Calculated properties

Sr$_2$CrWO$_6$ (I4/mmm) by r²SCAN+U → CBM effective mass 2.10 m_0
cubic Ni(111)/hexagonal WS$_2$(0001) by r²SCAN+rVV10 → closest atomic contact across the interface 2.13 angstrom, interfacial dipole 0.383 eV
Y$_2$Ni$_3$RuSi$_4$ (P$\bar{4}$m2) by r2SCAN meta-GGA → B$_0$ 157 GPa
R-3m Ba2NF(10-14) on I41/amd Mg2NF(001) by r²SCAN+rVV10 with HSE06 band edges → valence band offset of the film with respect to the substrate 0.728 eV, conduction band offset of the film with respect to the substrate -1.11 eV
ordered CsMg$_{0.5}$Cd$_{0.5}$As (P$\bar{4}$m2) by r²SCAN+rVV10 → calculated min. direct gap 1.04 eV
SrPd$_2$GaSb (P4/nmm) by r2SCAN meta-GGA → Sr 4d PDOS at E$_F$ (states/eV/Sr atom) 0.60, Pd 4d PDOS at E$_F$ (states/eV/Pd atom) 0.35, Ga 4s PDOS at E$_F$ (states/eV/Ga atom) 0.051, Ga 4p PDOS at E$_F$ (states/eV/Ga atom) 0.68, Sb 5s PDOS at E$_F$ (states/eV/Sb atom) 0.044, Sb 5p PDOS at E$_F$ (states/eV/Sb atom) 0.70
C$_2$H$_9$N$_{11}$O$_8$ (C2/c) by HSE06+D3(BJ) → calculated smallest valence-to-conduction band gap at the same k-point 4.702 eV, reciprocal of the direction-averaged inverse hole effective mass 8.041 m_0
SrAgGa (C2/m) by r2SCAN meta-GGA → C$_{abs}$/V of a small sphere in water (400–700 nm) 25 μm²/μm³, C$_{abs}$/V of a small sphere in water (700–1350 nm) 4.8 μm²/μm³
La$_2$AgZn$_3$Sn$_4$ (P$\bar{4}$m2) by r2SCAN meta-GGA → ΔH$_f$ -0.45 eV/atom
Tl$_2$GeCl$_2$F$_4$ (C2/m) by r²SCAN+rVV10 → energy above the convex hull 38 meV per atom, E$_{coh}$ 3.68 eV/atom, ρ$_{calc}$ 6.09 g/cc, spin-orbit-corrected formation energy per atom -1.976 eV/atom
Ba$_3$Cu$_2$ (P$\bar{3}$m1) by r2SCAN meta-GGA → mean atomic volume 36.3 Å3/atom
AlPS$_4$ (aluminum thiophosphate) (P$\bar{4}$2c), temp. 300 K by r²SCAN+rVV10 → cutoff frequency for 50% of the phonon heat transport in 100 nm grains 191 1/cm, cutoff frequency for 90% of the phonon heat transport in 100 nm grains 325 1/cm
ordered CuIn$_{0.5}$Al$_{0.5}$Se$_2$ (I$\bar{4}$2m), electron transport by r²SCAN with spin–orbit coupling (remark: The undoped crystal's own electrons and holes change the coefficient by 10 μV/K or more up to 10¹⁸ per cm³ at 600 K and up to 10¹⁹ at 900 K, and the second set's often at heavier doping and lower temperature too. Those values hang on the gap, and on giving electrons and holes the same relaxation time. r2SCAN usually makes a gap too narrow. HSE06 gives these bands a gap of 1.14 eV) → Seebeck coefficient (1e+18 cm⁻³ doping, 600 K) -277 μV K⁻¹, Seebeck coefficient (1e+19 cm⁻³ doping, 600 K) -136 μV K⁻¹, Seebeck coefficient (1e+20 cm⁻³ doping, 600 K) -66 μV K⁻¹
K$_3$Tl$_3$CoO$_8$ (R$\bar{3}$m) by r2SCAN meta-GGA → absolute local spin moment on Co including SOC 0.92 μB, total spin magnetization with SOC 1.00 μB per formula unit
hexagonal cadmium telluride, Te$_{Cd}$, growth conditions giving the lowest defect formation energy by r²SCAN+rVV10 with HSE06 band edges → formation energy (E$_F$ = E$_g$/2) 1.42 eV
Y$_2$MnPt$_3$Ge$_4$ (P$\bar{4}$m2) by r2SCAN meta-GGA → mean atomic volume 18.3 Å3/atom
ordered YGa$_{0.75}$Al$_{0.25}$ (Pmm2) by r2SCAN meta-GGA → Y 4d PDOS at E$_F$ (states/eV/Y atom) 0.80, Ga 4s PDOS at E$_F$ (states/eV/Ga atom) 0.007, Ga 4p PDOS at E$_F$ (states/eV/Ga atom) 0.26, Al 3p PDOS at E$_F$ (states/eV/Al atom) 0.31
CoInSn (F$\bar{4}$3m) by r2SCAN meta-GGA → interband contribution to ε$_2$ at 0.5 eV 98, interband contribution to ε$_2$ at 0.75 eV 36, interband contribution to ε$_2$ at 1 eV 28, interband contribution to ε$_2$ at 1.25 eV 30, interband contribution to ε$_2$ at 1.5 eV 25, interband contribution to ε$_2$ at 2 eV 18
V$_2$ZnPd$_5$ (I4/mmm) by r2SCAN meta-GGA (remark: without LO-TO splitting) → highest phonon wavenumber at q = 0 (without LO–TO splitting) 242 1/cm
Hg4SSeTe2 (P3m1) by PET-OMAD-S (machine-learned potential) → B$_0$ 45 GPa
Y$_5$SiS$_4$ (I4/m) by r2SCAN meta-GGA → B$_0$ 90 GPa
SrGeTeO$_6$ (P312), (0001)-oriented surface, terminated by a half layer of Sr, with 3 O beneath by r2SCAN meta-GGA → γ$_{surf}$ 1.05 J m-2
La$_2$Rh$_9$B$_6$ (P6/mmm) by r2SCAN meta-GGA → boron 2p occupation number per atom 2.3, occupied B 2p band centre relative to E$_F$ -4.48 eV
MnAl$_2$Ge (Cmcm), ferromagnetic (100) sheets with alternating magnetization by DFT-LDA → DOS within ~0.4 eV of E$_F$ 0.569 states/eV per atom, maximum spin magnetic moment on a single atom 0.000 μB, total energy relative to the ferromagnetically initialized calculation 3.58 meV per Mn atom